Simulation summary

[GGA-PBEsol] CdAl11 (Amm2): unit-cell volume (Z = 2) = 402.7 Å³
[GGA-PBEsol] LaInSc2O6 (R3): volume of the conventional unit cell (hexagonal axes, Z = 3) = 421.9 Å³
[DFT-LDA] LuCd4O(BO3)3 (Cm, no. 8): unit cell volume = 403.9 Å³, number of formula units Z = 2, volume per atom = 11.22 Å³
[DFT-LDA] zinc-blende ZrC (F-43m): conventional cell volume (8 atoms) = 124.7 Å³
[PET-OMAD-S (machine-learned potential)] AgNO3 (R-3c, no. 167): unit cell volume (hexagonal axes) = 383.2 Å³, number of atoms in the cell = 30, volume per atom = 12.77 Å³
[r²SCAN+rVV10] BaCuNpSe3 (P21/m, no. 11): unit cell volume = 318.4 Å³, number of atoms in the cell = 12
[PET-OMat-S+D3(BJ) (machine-learned potential)] BAlAs2 (Pmm2): volume of the unit cell (12 atoms) = 213.7 Å³, volume per atom = 17.81 Å³
[r²SCAN+D3(BJ)] AlPS2Se2 (P1, no. 1): cell volume V (Z = 1) = 143.7 Å³